r²SCAN gives Pt5Te4 in P21/c a volume of the conventional unit cell (Z = 2) of 393.3 Å³ and a volume per atom of 21.85 Å³.

rigid-ion Morse (force field) predicts that BaZnO2 in Cmcm has a cell volume V (Z = 4) of 247.8 Å³.

r²SCAN predicts that rock-salt barium telluride in No. 225 has a unit cell volume (Z = 4) of 352.4 Å³.

HSE gives KLaTe2 in R-3m a cell volume V (hexagonal axes) of 471.4 Å³ and a number of atoms in the cell of 12.

r2SCAN+rVV10 predicts that CuBe2GaTe4 in I-42m has a volume of the conventional unit cell (16 atoms) of 393.6 Å³.

GGA-PBEsol predicts that aluminum lutetium oxide (AlLuO₃) in No. 156 has a unit cell volume (Z = 1) of 57.03 Å³.

r2SCAN+rVV10 predicts that palladium zirconium fluoride (PdZrF₈) in No. 2 has a unit cell volume of 520.4 Å³, a number of atoms in the cell of 40 and a volume per atom of 13.01 Å³.

r²SCAN predicts that intermetallic La₂NiRh₂ in No. 71 has a unit cell volume (Z = 2) of 207.4 Å³.

SCAN+rVV10 gives yttrium gold oxide (YAuO₂) in No. 166 a cell volume (hexagonal axes) of 195.6 Å³, a number of formula units Z of 3 and a volume per atom of 16.30 Å³.

HSE gives Pb₂CdS₂Se in No. 71 a volume of the unit cell of 303.5 Å³ and a number of formula units Z of 2.

r2SCAN+rVV10 gives CsCuUTeSe₂ in No. 63 a conventional cell volume of 766.6 Å³ and a number of atoms in the cell of 24.

PBEsol+D3 gives KClF in No. 139 a conventional cell volume of 253.8 Å³ and a number of formula units Z of 4.

r2SCAN+U gives lanthanum titanium oxide (LaTi₃O₆) in No. 9 a cell volume V of 1039 Å³ and a number of formula units Z of 8.

r2SCAN+rVV10 predicts that calcium lead fluoride (CaPbF₄) in No. 141 has a unit cell volume (Z = 4) of 362.6 Å³.

PET-OMAD-S+D3(BJ) (machine-learned potential) gives ordered Sc₀.₄In₀.₄Ga₀.₂N in No. 160 a unit cell volume (hexagonal axes, 30 atoms) of 333.2 Å³ and a volume per atom of 11.11 Å³.

GGA-PBE predicts that zirconium hydride (Zr₄H₅) in No. 111 has a unit cell volume of 106.2 Å³ and a number of atoms in the cell of 9.